First-principles data

HSE06 with spin-orbit coupling where it matters, at 300 K predicts that HgGeN<sub>2</sub> [Pna2<sub>1</sub>, orthorhombic] has a conduction-band DOS effective mass from HSE06 of 0.14 m_0.